{"compound": "MgAgAs-type TiPtGe", "system": "ε_biax = +1.5% in the (110) plane", "method": "SCAN+rVV10", "total energy per atom referenced to zero strain [meV per atom]": 7.235, "average in-plane stress (tensile positive) [GPa]": 4.547}
{"compound": "GaAlBP3", "space_group": "P3m1", "system": "+1.5% biaxial strain in the (0001) plane, other dimensions held", "method": "AM05", "total energy per atom referenced to zero strain [meV per atom]": 5.170, "average in-plane stress (tensile positive) [GPa]": 3.147}
{"compound": "ordered Hf₀.₂Zr₀.₈Zn", "space_group": "P4/mmm", "system": "ε_[100] = -0.8%, uniaxial", "method": "PET-OMat-S (machine-learned potential)", "total energy per atom referenced to zero strain [meV per atom]": 0.181, "stress along the uniaxial loading direction (positive for tension) [GPa]": -0.397}
{"compound": "BC8 silicon", "system": "under biaxial strain of -2.4% in the (001) plane, other dimensions fixed", "method": "SCAN", "total energy per atom referenced to zero strain [meV per atom]": 16.62, "average in-plane stress (tensile positive) [GPa]": -6.126}
{"compound": "C₄Si", "space_group": "R3m", "system": "ε_[0001] = -1.2%, uniaxial", "method": "PET-MAD-S 1.6+D3(BJ) (machine-learned potential)", "total energy per atom referenced to zero strain [meV per atom]": 3.196, "stress along the uniaxial loading direction (positive for tension) [GPa]": -11.46}
{"compound": "V-Co compound V₃Co", "space_group": "Pm-3n", "system": "ε_[110] = +3%, uniaxial", "method": "HSE03", "total energy per atom referenced to zero strain [meV per atom]": 9.457, "stress along the uniaxial loading direction (positive for tension) [GPa]": 8.363}
{"compound": "CdI2-type hafnium diselenide", "system": "ε_[11-20] = -0.8%, uniaxial", "method": "rev-vdW-DF2", "total energy per atom referenced to zero strain [meV per atom]": 0.734, "stress along the uniaxial loading direction (positive for tension) [GPa]": -0.927}
{"compound": "C₆H₈Al₂O₄", "space_group": "P-1", "system": "ε_[001] = +1%, uniaxial", "method": "PET-OMat-S+D3(BJ) (machine-learned potential)", "total energy per atom referenced to zero strain [meV per atom]": 0.040, "stress along the uniaxial loading direction (positive for tension) [GPa]": 0.118}